B2 silver monofluoride, electrons in the conduction band / r2SCAN with spin–orbit coupling (remark: The undoped crystal's own electrons and holes change the coefficient by 10 μV/K or more up to 10¹⁹ per cm³ at 300 K, up to 10²⁰ at 600 K and up to 10²⁰ at 900 K, and the second set's often at heavier doping and lower temperature too. Those values hang on the overlap, and on giving electrons and holes the same relaxation time. r2SCAN can close a real gap. HSE06 gives these bands a gap of 1.18 eV) / Seebeck coefficient at room temperature and a carrier concentration of 1e+18 cm⁻³: -24 μV K⁻¹ / Seebeck coefficient at room temperature and a carrier concentration of 1e+19 cm⁻³: -28 μV K⁻¹ / Seebeck coefficient at room temperature and a carrier concentration of 1e+20 cm⁻³: -44 μV K⁻¹
strontium iridium boride (SrIr2B2) (No. 70), holes in the valence band / r2SCAN with spin–orbit coupling (remark: The undoped crystal's own electrons and holes change the coefficient by 10 μV/K or more up to 10²¹ per cm³ at 300 K, up to 10²¹ at 600 K and up to 10²¹ at 900 K, and the second set's often at heavier doping and lower temperature too. Those values hang on the overlap, and on giving electrons and holes the same relaxation time. r2SCAN can close a real gap. HSE06 gives these bands no gap) / Seebeck coefficient at room temperature and a carrier concentration of 1e+18 cm⁻³: 17 μV K⁻¹ / Seebeck coefficient at room temperature and a carrier concentration of 1e+19 cm⁻³: 17 μV K⁻¹ / Seebeck coefficient at room temperature and a carrier concentration of 1e+20 cm⁻³: 18 μV K⁻¹ / Seebeck coefficient at room temperature and a carrier concentration of 1e+21 cm⁻³: 21 μV K⁻¹
2H-silver aluminum oxide, electrons in the conduction band / r2SCAN with spin–orbit coupling / Seebeck coefficient at room temperature and a carrier concentration of 1e+18 cm⁻³: -439 μV K⁻¹ / Seebeck coefficient at room temperature and a carrier concentration of 1e+19 cm⁻³: -246 μV K⁻¹ / Seebeck coefficient at room temperature and a carrier concentration of 1e+20 cm⁻³: -90 μV K⁻¹
Ca4P6N12S (No. 217), electrons in the conduction band / r2SCAN with spin–orbit coupling / Seebeck coefficient at room temperature and a carrier concentration of 1e+18 cm⁻³: -414 μV K⁻¹ / Seebeck coefficient at room temperature and a carrier concentration of 1e+19 cm⁻³: -222 μV K⁻¹ / Seebeck coefficient at room temperature and a carrier concentration of 1e+20 cm⁻³: -76 μV K⁻¹ / Seebeck coefficient at room temperature and a carrier concentration of 1e+21 cm⁻³: -48 μV K⁻¹
Cu2BeSiSe4 (No. 121), electrons in the conduction band / HSE06 with spin–orbit coupling / Seebeck coefficient at room temperature and a carrier concentration of 1e+18 cm⁻³: -438 μV K⁻¹ / Seebeck coefficient at room temperature and a carrier concentration of 1e+19 cm⁻³: -247 μV K⁻¹ / Seebeck coefficient at room temperature and a carrier concentration of 1e+20 cm⁻³: -94 μV K⁻¹ / Seebeck coefficient at room temperature and a carrier concentration of 1e+21 cm⁻³: -34 μV K⁻¹
thallium titanium oxide (Tl2TiO3) (No. 62), electrons in the conduction band / HSE06 with spin–orbit coupling / Seebeck coefficient at room temperature and a carrier concentration of 1e+18 cm⁻³: -389 μV K⁻¹ / Seebeck coefficient at room temperature and a carrier concentration of 1e+19 cm⁻³: -200 μV K⁻¹ / Seebeck coefficient at room temperature and a carrier concentration of 1e+20 cm⁻³: -70 μV K⁻¹ / Seebeck coefficient at room temperature and a carrier concentration of 1e+21 cm⁻³: -32 μV K⁻¹
La3AgSiS7 (No. 173), holes in the valence band / HSE06 with spin–orbit coupling / Seebeck coefficient at room temperature and a carrier concentration of 1e+18 cm⁻³: 585 μV K⁻¹ / Seebeck coefficient at room temperature and a carrier concentration of 1e+19 cm⁻³: 389 μV K⁻¹ / Seebeck coefficient at room temperature and a carrier concentration of 1e+20 cm⁻³: 214 μV K⁻¹ / Seebeck coefficient at room temperature and a carrier concentration of 1e+21 cm⁻³: 77 μV K⁻¹
ErBi2O4Br (No. 123), holes in the valence band / r2SCAN with spin–orbit coupling / Seebeck coefficient at room temperature and a carrier concentration of 1e+18 cm⁻³: 578 μV K⁻¹ / Seebeck coefficient at room temperature and a carrier concentration of 1e+19 cm⁻³: 381 μV K⁻¹ / Seebeck coefficient at room temperature and a carrier concentration of 1e+20 cm⁻³: 195 μV K⁻¹ / Seebeck coefficient at room temperature and a carrier concentration of 1e+21 cm⁻³: 77 μV K⁻¹
Sr3In5 intermetallic (No. 63), holes in the valence band / HSE06 with spin–orbit coupling / Seebeck coefficient at room temperature and a carrier concentration of 1e+18 cm⁻³: 5 μV K⁻¹ / Seebeck coefficient at room temperature and a carrier concentration of 1e+19 cm⁻³: 5 μV K⁻¹ / Seebeck coefficient at room temperature and a carrier concentration of 1e+20 cm⁻³: 4 μV K⁻¹ / Seebeck coefficient at room temperature and a carrier concentration of 1e+21 cm⁻³: 2 μV K⁻¹
ZrTeO5 (No. 15), electrons in the conduction band / r2SCAN with spin–orbit coupling / Seebeck coefficient at room temperature and a carrier concentration of 1e+18 cm⁻³: -427 μV K⁻¹ / Seebeck coefficient at room temperature and a carrier concentration of 1e+19 cm⁻³: -235 μV K⁻¹ / Seebeck coefficient at room temperature and a carrier concentration of 1e+20 cm⁻³: -82 μV K⁻¹
Ba2Zn3As2O2 (No. 139), holes in the valence band / r2SCAN with spin–orbit coupling (remark: The undoped crystal's own electrons and holes change the coefficient by 10 μV/K or more up to 10¹⁸ per cm³ at 600 K and up to 10¹⁹ at 900 K, and the second set's often at heavier doping and lower temperature too. Those values, of which some even have their sign reversed, hang on the gap, and on giving electrons and holes the same relaxation time. r2SCAN usually makes a gap too narrow. HSE06 gives these bands a gap of 0.96 eV) / Seebeck coefficient at room temperature and a carrier concentration of 1e+18 cm⁻³: 425 μV K⁻¹ / Seebeck coefficient at room temperature and a carrier concentration of 1e+19 cm⁻³: 241 μV K⁻¹ / Seebeck coefficient at room temperature and a carrier concentration of 1e+20 cm⁻³: 113 μV K⁻¹ / Seebeck coefficient at room temperature and a carrier concentration of 1e+21 cm⁻³: 42 μV K⁻¹
potassium lanthanum niobium oxide (KLa2NbO6) (No. 12), holes in the valence band / HSE06 with spin–orbit coupling (remark: The holes are so heavy that they may hop rather than move in bands, which the calculation assumes) / Seebeck coefficient at room temperature and a carrier concentration of 1e+18 cm⁻³: 757 μV K⁻¹ / Seebeck coefficient at room temperature and a carrier concentration of 1e+19 cm⁻³: 558 μV K⁻¹ / Seebeck coefficient at room temperature and a carrier concentration of 1e+20 cm⁻³: 361 μV K⁻¹ / Seebeck coefficient at room temperature and a carrier concentration of 1e+21 cm⁻³: 168 μV K⁻¹
YBiO4 (P21/c), electrons / r2SCAN with spin–orbit coupling / Seebeck coefficient at room temperature and a carrier concentration of 1e+18 cm⁻³: -389 μV K⁻¹ / Seebeck coefficient at room temperature and a carrier concentration of 1e+19 cm⁻³: -201 μV K⁻¹ / Seebeck coefficient at room temperature and a carrier concentration of 1e+20 cm⁻³: -65 μV K⁻¹ / Seebeck coefficient at room temperature and a carrier concentration of 1e+21 cm⁻³: -24 μV K⁻¹
cubic lanthanum(III) hydride, electrons in the conduction band / HSE06 with spin–orbit coupling / Seebeck coefficient at room temperature and a carrier concentration of 1e+18 cm⁻³: -442 μV K⁻¹ / Seebeck coefficient at room temperature and a carrier concentration of 1e+19 cm⁻³: -336 μV K⁻¹ / Seebeck coefficient at room temperature and a carrier concentration of 1e+20 cm⁻³: -168 μV K⁻¹ / Seebeck coefficient at room temperature and a carrier concentration of 1e+21 cm⁻³: -80 μV K⁻¹
BaAg2Hg2O4 (P4/nbm), holes / HSE06 with spin–orbit coupling / Seebeck coefficient at room temperature and a carrier concentration of 1e+18 cm⁻³: 551 μV K⁻¹ / Seebeck coefficient at room temperature and a carrier concentration of 1e+19 cm⁻³: 354 μV K⁻¹ / Seebeck coefficient at room temperature and a carrier concentration of 1e+20 cm⁻³: 170 μV K⁻¹ / Seebeck coefficient at room temperature and a carrier concentration of 1e+21 cm⁻³: 52 μV K⁻¹
Ta2O5 (Pbam), holes / HSE06 with spin–orbit coupling (remark: The holes are so heavy that they may hop rather than move in bands, which the calculation assumes) / Seebeck coefficient at room temperature and a carrier concentration of 1e+18 cm⁻³: 717 μV K⁻¹ / Seebeck coefficient at room temperature and a carrier concentration of 1e+19 cm⁻³: 518 μV K⁻¹ / Seebeck coefficient at room temperature and a carrier concentration of 1e+20 cm⁻³: 322 μV K⁻¹ / Seebeck coefficient at room temperature and a carrier concentration of 1e+21 cm⁻³: 140 μV K⁻¹
rubidium sodium holmium fluoride (Rb2NaHoF6) (No. 87), electrons in the conduction band / hybrid DFT (HSE06) / Seebeck coefficient at room temperature and a carrier concentration of 1e+18 cm⁻³: -405 μV K⁻¹ / Seebeck coefficient at room temperature and a carrier concentration of 1e+19 cm⁻³: -214 μV K⁻¹ / Seebeck coefficient at room temperature and a carrier concentration of 1e+20 cm⁻³: -68 μV K⁻¹
Li3LaBi2 (P-3m1), holes / r2SCAN with spin–orbit coupling (remark: The undoped crystal's own electrons and holes change the coefficient by 10 μV/K or more up to 10¹⁹ per cm³ at 300 K, up to 10²⁰ at 600 K and up to 10²⁰ at 900 K, and the second set's often at heavier doping and lower temperature too. Those values, of which some even have their sign reversed, hang on the overlap, and on giving electrons and holes the same relaxation time. r2SCAN can close a real gap. HSE06 gives these bands no gap) / Seebeck coefficient at room temperature and a carrier concentration of 1e+18 cm⁻³: -25 μV K⁻¹ / Seebeck coefficient at room temperature and a carrier concentration of 1e+19 cm⁻³: 31 μV K⁻¹ / Seebeck coefficient at room temperature and a carrier concentration of 1e+20 cm⁻³: 80 μV K⁻¹ / Seebeck coefficient at room temperature and a carrier concentration of 1e+21 cm⁻³: 27 μV K⁻¹
magnesium titanium nitride (MgTiN2) (No. 62), electrons in the conduction band / r2SCAN with spin–orbit coupling (remark: The undoped crystal's own electrons and holes change the coefficient by 10 μV/K or more up to 10¹⁸ per cm³ at 900 K, and the second set's often at heavier doping and lower temperature too. Those values hang on the gap, and on giving electrons and holes the same relaxation time. r2SCAN usually makes a gap too narrow. HSE06 gives these bands a gap of 1.65 eV) / Seebeck coefficient at room temperature and a carrier concentration of 1e+18 cm⁻³: -507 μV K⁻¹ / Seebeck coefficient at room temperature and a carrier concentration of 1e+19 cm⁻³: -311 μV K⁻¹ / Seebeck coefficient at room temperature and a carrier concentration of 1e+20 cm⁻³: -131 μV K⁻¹ / Seebeck coefficient at room temperature and a carrier concentration of 1e+21 cm⁻³: -31 μV K⁻¹
barium lanthanum oxide (Ba2La2O5) (No. 62), holes in the valence band / HSE06 with spin–orbit coupling / Seebeck coefficient at room temperature and a carrier concentration of 1e+18 cm⁻³: 638 μV K⁻¹ / Seebeck coefficient at room temperature and a carrier concentration of 1e+19 cm⁻³: 442 μV K⁻¹ / Seebeck coefficient at room temperature and a carrier concentration of 1e+20 cm⁻³: 259 μV K⁻¹ / Seebeck coefficient at room temperature and a carrier concentration of 1e+21 cm⁻³: 122 μV K⁻¹
2H-PbI2 (P-3m1), holes / r2SCAN with spin–orbit coupling / Seebeck coefficient at room temperature and a carrier concentration of 1e+18 cm⁻³: 480 μV K⁻¹ / Seebeck coefficient at room temperature and a carrier concentration of 1e+19 cm⁻³: 293 μV K⁻¹ / Seebeck coefficient at room temperature and a carrier concentration of 1e+20 cm⁻³: 169 μV K⁻¹ / Seebeck coefficient at room temperature and a carrier concentration of 1e+21 cm⁻³: 80 μV K⁻¹
cadmium metagermanate ilmenite (No. 148), holes in the valence band / r2SCAN with spin–orbit coupling / Seebeck coefficient at room temperature and a carrier concentration of 1e+18 cm⁻³: 807 μV K⁻¹ / Seebeck coefficient at room temperature and a carrier concentration of 1e+19 cm⁻³: 608 μV K⁻¹ / Seebeck coefficient at room temperature and a carrier concentration of 1e+20 cm⁻³: 411 μV K⁻¹ / Seebeck coefficient at room temperature and a carrier concentration of 1e+21 cm⁻³: 220 μV K⁻¹
SiTe (silicon monotelluride) (No. 8), electrons in the conduction band / HSE06 with spin–orbit coupling / Seebeck coefficient at room temperature and a carrier concentration of 1e+18 cm⁻³: -485 μV K⁻¹ / Seebeck coefficient at room temperature and a carrier concentration of 1e+19 cm⁻³: -295 μV K⁻¹ / Seebeck coefficient at room temperature and a carrier concentration of 1e+20 cm⁻³: -142 μV K⁻¹ / Seebeck coefficient at room temperature and a carrier concentration of 1e+21 cm⁻³: -42 μV K⁻¹
MoO2Cl2·H2O (No. 31), holes in the valence band / HSE06 with spin–orbit coupling / Seebeck coefficient at room temperature and a carrier concentration of 1e+18 cm⁻³: 772 μV K⁻¹ / Seebeck coefficient at room temperature and a carrier concentration of 1e+19 cm⁻³: 574 μV K⁻¹ / Seebeck coefficient at room temperature and a carrier concentration of 1e+20 cm⁻³: 378 μV K⁻¹ / Seebeck coefficient at room temperature and a carrier concentration of 1e+21 cm⁻³: 195 μV K⁻¹
BaMo2O4(PO4)2 (P21/c), electrons / r2SCAN with spin–orbit coupling (remark: The electrons are so heavy that they may hop rather than move in bands, which the calculation assumes) / Seebeck coefficient at room temperature and a carrier concentration of 1e+18 cm⁻³: -760 μV K⁻¹ / Seebeck coefficient at room temperature and a carrier concentration of 1e+19 cm⁻³: -562 μV K⁻¹ / Seebeck coefficient at room temperature and a carrier concentration of 1e+20 cm⁻³: -363 μV K⁻¹ / Seebeck coefficient at room temperature and a carrier concentration of 1e+21 cm⁻³: -166 μV K⁻¹
orthorhombic La2TiO5, electrons in the conduction band / HSE06 with spin–orbit coupling / Seebeck coefficient at room temperature and a carrier concentration of 1e+18 cm⁻³: -655 μV K⁻¹ / Seebeck coefficient at room temperature and a carrier concentration of 1e+19 cm⁻³: -456 μV K⁻¹ / Seebeck coefficient at room temperature and a carrier concentration of 1e+20 cm⁻³: -260 μV K⁻¹
HfZrTiNi3PdAs4 (No. 6), holes in the valence band / r2SCAN with spin–orbit coupling (remark: The undoped crystal's own electrons and holes change the coefficient by 10 μV/K or more up to 10²⁰ per cm³ at 300 K, up to 10²¹ at 600 K and up to 10²¹ at 900 K, and the second set's often at heavier doping and lower temperature too. Those values, of which some even have their sign reversed, hang on the overlap, and on giving electrons and holes the same relaxation time. r2SCAN can close a real gap. HSE06 gives these bands no gap) / Seebeck coefficient at room temperature and a carrier concentration of 1e+18 cm⁻³: -6 μV K⁻¹ / Seebeck coefficient at room temperature and a carrier concentration of 1e+19 cm⁻³: -5 μV K⁻¹ / Seebeck coefficient at room temperature and a carrier concentration of 1e+20 cm⁻³: 4 μV K⁻¹ / Seebeck coefficient at room temperature and a carrier concentration of 1e+21 cm⁻³: 38 μV K⁻¹
scandium cobalt carbide (ScCoC2) (No. 129), electrons in the conduction band / r2SCAN with spin–orbit coupling (remark: The undoped crystal's own electrons and holes change the coefficient by 10 μV/K or more up to 10²¹ per cm³ at 300 K, up to 10²¹ at 600 K and up to 10²¹ at 900 K, and the second set's often at heavier doping and lower temperature too. Those values hang on the overlap, and on giving electrons and holes the same relaxation time. r2SCAN can close a real gap) / Seebeck coefficient at room temperature and a carrier concentration of 1e+18 cm⁻³: -9 μV K⁻¹ / Seebeck coefficient at room temperature and a carrier concentration of 1e+19 cm⁻³: -9 μV K⁻¹ / Seebeck coefficient at room temperature and a carrier concentration of 1e+20 cm⁻³: -9 μV K⁻¹ / Seebeck coefficient at room temperature and a carrier concentration of 1e+21 cm⁻³: -8 μV K⁻¹
tungsten molybdenum sulfide (WMo2S6) (No. 156), electrons in the conduction band / HSE06 with spin–orbit coupling / Seebeck coefficient at room temperature and a carrier concentration of 1e+18 cm⁻³: -560 μV K⁻¹ / Seebeck coefficient at room temperature and a carrier concentration of 1e+19 cm⁻³: -362 μV K⁻¹ / Seebeck coefficient at room temperature and a carrier concentration of 1e+20 cm⁻³: -174 μV K⁻¹ / Seebeck coefficient at room temperature and a carrier concentration of 1e+21 cm⁻³: -64 μV K⁻¹
Sr4SeS3 (No. 123), electrons in the conduction band / HSE06 with spin–orbit coupling / Seebeck coefficient at room temperature and a carrier concentration of 1e+18 cm⁻³: -491 μV K⁻¹ / Seebeck coefficient at room temperature and a carrier concentration of 1e+19 cm⁻³: -296 μV K⁻¹ / Seebeck coefficient at room temperature and a carrier concentration of 1e+20 cm⁻³: -121 μV K⁻¹ / Seebeck coefficient at room temperature and a carrier concentration of 1e+21 cm⁻³: -29 μV K⁻¹
ErVO4 (erbium vanadate) (No. 141), holes in the valence band / r2SCAN with spin–orbit coupling / Seebeck coefficient at room temperature and a carrier concentration of 1e+18 cm⁻³: 716 μV K⁻¹ / Seebeck coefficient at room temperature and a carrier concentration of 1e+19 cm⁻³: 518 μV K⁻¹ / Seebeck coefficient at room temperature and a carrier concentration of 1e+20 cm⁻³: 321 μV K⁻¹ / Seebeck coefficient at room temperature and a carrier concentration of 1e+21 cm⁻³: 142 μV K⁻¹
Sr2SnTe2S2 (No. 11), holes in the valence band / HSE06 with spin–orbit coupling / Seebeck coefficient at room temperature and a carrier concentration of 1e+18 cm⁻³: 400 μV K⁻¹ / Seebeck coefficient at room temperature and a carrier concentration of 1e+19 cm⁻³: 212 μV K⁻¹ / Seebeck coefficient at room temperature and a carrier concentration of 1e+20 cm⁻³: 75 μV K⁻¹ / Seebeck coefficient at room temperature and a carrier concentration of 1e+21 cm⁻³: 14 μV K⁻¹